First-principles data

Crystal & Space group & Functional & Remark & Result \\
\hline
rock salt BaO & Fm-3m & RPBE & - & unit-cell volume (8 atoms) 180.7 Å³ \\
O3PdPt3Te & Pm & MACE-MPA-0 (machine-learned potential) & doubtful: it relaxed to a cell whose proportions differ from the given one's by over 8% & unit-cell volume 124.6 Å³; number of atoms in the cell 8; volume per atom 15.57 Å³ \\
AlFHfN2 & P-6m2 & PET-MAD-S 1.6 (machine-learned potential) & - & unit-cell volume (5 atoms) 56.49 Å³ \\
ZnGa2S4 & P-3m1 & r²SCAN+D3(BJ) & - & unit-cell volume (14 atoms) 283.1 Å³ \\
Ni2Sc3Zn & P4/mmm & PBEsol & - & unit-cell volume 96.86 Å³; number of formula units Z 1 \\
O4SSb4Te & Cmmm & SevenNet-0 (machine-learned potential) & - & unit-cell volume (Z = 2) 356.1 Å³ \\
ClF7Ge2Sn & Cm & vdW-DF-cx & - & unit-cell volume 374.9 Å³; number of atoms in the cell 22 \\
diamond cubic Si & Fd-3m & PBEsol & - & unit-cell volume 160.4 Å³; number of atoms in the cell 8 \\
NiO6SSr & P312 & r2SCAN & - & unit-cell volume (Z = 1) 103.2 Å³ \\
IrAsSe & P213 & r²SCAN+rVV10 & - & unit-cell volume (12 atoms) 211.1 Å³ \\
Cs2PtSSe & Imm2 & PBEsol & - & unit-cell volume (10 atoms) 295.6 Å³; volume per atom 29.56 Å³ \\
ordered AuGa0.5Al0.5Se2 & I-42m & optPBE-vdW & - & unit-cell volume 411.0 Å³; number of atoms in the cell 16 \\
C3Ta2Zr & Immm & WC & - & unit-cell volume 138.4 Å³; number of atoms in the cell 12; volume per atom 11.53 Å³ \\
ClHSSr & C2/m & r²SCAN+rVV10 & - & unit-cell volume 409.4 Å³; number of formula units Z 4 \\
AgTe2Y & P-421m & BEEF-vdW & - & unit-cell volume 244.8 Å³; number of atoms in the cell 8; volume per atom 30.60 Å³ \\
HfN4Zr3 & P4/mmm & r2SCAN & - & unit-cell volume 95.53 Å³; number of formula units Z 1 \\
Sc2HfRh4Zn & R-3m & r2SCAN & - & unit-cell volume (hexagonal axes) 379.9 Å³; number of atoms in the cell 24 \\
TaCo8 & I4/mmm & PBEsol & - & unit-cell volume 198.2 Å³; number of atoms in the cell 18 \\
Y4NiPd3As4 & Pm & SevenNet-l3i5 (machine-learned potential) & - & unit-cell volume 229.2 Å³; number of atoms in the cell 12 \\
MgSn2Y & P4/mmm & SCAN & - & unit-cell volume (4 atoms) 97.67 Å³ \\
Ag2K4NbS8V & F222 & r2SCAN & - & unit-cell volume (Z = 4) 1733 Å³; volume per atom 27.08 Å³ \\
In2N4SiZn & I-42m & r2SCAN & - & unit-cell volume 203.8 Å³; number of atoms in the cell 16 \\
InGa2AlSb4 & Fmm2 & r2SCAN & - & unit-cell volume 976.8 Å³; number of formula units Z 4 \\
NaAl2TaO6 & R-3 & N12 & - & unit-cell volume (hexagonal axes) 322.8 Å³; number of formula units Z 3; volume per atom 10.76 Å³ \\